Computed values

compound & space group & system & method & bulk modulus [GPa] & measured \\
\hline
Ga3Y & Pm-3m & - & r2SCAN & 73 & - \\
Pd3H2 & R-3c & - & r2SCAN & 134 & - \\
BaCu3Pd2 & P6/mmm & - & PBEsol & 102 & - \\
GeMgO8Zn5 & Immm & - & MACE-MPA-0 (machine-learned potential) & 144 & - \\
Br2H2Se2TiZr & R3m & SL with (m, n) = (1, 1) & PET-OMAD-S+D3(BJ) (machine-learned potential) & 53 & - \\
CaClNSr & P-3m1 & - & SG4 & 56 & - \\
Au2Cu8Ni & C2/m & - & r2SCAN & 164 & - \\
Pd2Pt3Te & C2/m & - & HSE06 & 195 & - \\
CdZn4Se5 & I-4m2 & - & r2SCAN+rVV10 & 65 & - \\
Zr3Pt2In3 & P-62m & - & r2SCAN & 128 & - \\
AlMg8 & I4/mmm & - & PBEsol & 40 & - \\
RbSc5Te8 & C2/m & - & r2SCAN+rVV10 & 35 & - \\
FeNi2O6Rh & R3 & - & r2SCAN+U & 201 & - \\
AuZnZr4 & P4/mmm & - & r2SCAN & 114 & - \\
AlBaNaO6W & P1 & - & r2SCAN & 67 & - \\
cesium tetrafluoroarsenate(III) & C2 & - & PET-MAD-S 1.6 (machine-learned potential) & 18 & - \\
IrSr3Zn3 & C2/m & - & r2SCAN+rVV10 & 38 & - \\
Al4Fe3 & C2/m & - & r2SCAN & 132 & - \\
AlGaN4Sc2 & P4mm & - & PBEsol & 218 & - \\
Cu2Ga2Se3S & C2 & - & r2SCAN & 73 & - \\
Zr5Ru4Zn & P4/mmm & - & r2SCAN & 171 & - \\
AgAlTeSe & I212121 & - & r2SCAN & 50 & - \\
Ga2LaMgZn2 & P-3m1 & - & r2SCAN & 70 & - \\
Co5Ni3 & I-4m2 & - & r2SCAN & 221 & - \\
ordered Cs0.5K0.5I & R-3m & - & r2SCAN+rVV10 & 12 & - \\
CaSn4 & Cmcm & - & r2SCAN & 47 & - \\
CsH2PO4 & P21/m & - & PBE0 & 22 & - \\
Nb3Ru2Mo3 & Immm & - & MACE-MPA-0 (machine-learned potential) & 276 & - \\
Au4Pd5Zn & P4/mmm & - & r2SCAN & 166 & - \\
hcp Gd & P63/mmc & - & rev-vdW-DF2 & 37 & bulk modulus = 37.8 GPa (298 K, adiabatic) \\
tetragonal IrTi & - & - & r2SCAN & 246 & - \\
GeLaMg2Si & I4mm & - & r2SCAN & 67 & - \\